Computed values

- tetragonal ordered Ga0.6Al0.4N (space group #119): PBE unit-cell volume 226.5 Å³, number of atoms in the cell 20
- CdZnSSe (space group P3m1): PET-OMat-S (machine-learned potential) unit-cell volume (4 atoms) 99.39 Å³
- orthorhombic Cs2HfSe3 (space group #63): r2SCAN+rVV10 unit-cell volume (Z = 4) 873.8 Å³
- monoclinic S3Se2TeZr3 (space group #8): rev-vdW-DF2 unit-cell volume 450.8 Å³, number of formula units Z 2
- cooperite (platinous sulfide): PW91 unit-cell volume (Z = 2) 76.19 Å³
- monoclinic Co2O5S (space group #12): r2SCAN unit-cell volume (32 atoms) 356.5 Å³
- monoclinic O3SnW (space group #14): r2SCAN+rVV10 unit-cell volume (60 atoms) 855.6 Å³
- rock-salt strontium monoselenide: PBEsol unit-cell volume (Z = 4) 237.8 Å³
- tetragonal CeCuOS (space group #129): r2SCAN unit-cell volume (8 atoms) 130.7 Å³
- tetragonal CaLaZn (space group #107): r2SCAN unit-cell volume 183.8 Å³, number of atoms in the cell 6
- trigonal Al5Nb3O12 (space group #165): r2SCAN+rVV10 unit-cell volume 394.4 Å³, number of formula units Z 2, volume per atom 9.860 Å³
- tetragonal AgGd2Zn (space group #123): r2SCAN unit-cell volume 94.52 Å³, number of formula units Z 1, volume per atom 23.63 Å³
- monoclinic germanium monophosphide (space group #12): r2SCAN+D3(BJ) unit-cell volume 504.3 Å³, number of formula units Z 12, volume per atom 21.01 Å³
- C14N2H6TeSe (space group P1): HSE06+D3(BJ) (remark: doubtful: the cell isn't fully relaxed) unit-cell volume 287.6 Å³, number of formula units Z 1
- rhombohedral Al7CoLi3Ni3 (space group #160): r2SCAN unit-cell volume (hexagonal axes, 42 atoms) 513.2 Å³
- monoclinic CdMgSSe2Zn (space group #9): WC unit-cell volume 583.5 Å³, number of formula units Z 4
- Fe5Pt3 (space group I-4m2): PBEsol unit-cell volume (Z = 2) 207.1 Å³, volume per atom 12.94 Å³
- trigonal HgPb2Te3 (space group #164): PBEsol unit-cell volume 187.4 Å³, number of atoms in the cell 6, volume per atom 31.24 Å³
- tetragonal Bi2LaLi4 (space group #136): r2SCAN unit-cell volume (14 atoms) 331.7 Å³
- orthorhombic AlAsGa2P2 (space group #25): PBEsol unit-cell volume (12 atoms) 252.4 Å³
- monoclinic ordered SiSe0.5S1.5 (space group #15): r2SCAN unit-cell volume (48 atoms) 1203 Å³
- tetragonal Co3Fe2Mn (space group #123): HSE06 unit-cell volume (Z = 1) 71.72 Å³
- orthorhombic BeCdSe2 (space group #31): BLYP unit-cell volume (Z = 2) 191.2 Å³
- orthorhombic Cu2SSe2Sn (space group #36): r2SCAN+D3(BJ)-ATM unit-cell volume 524.7 Å³, number of atoms in the cell 24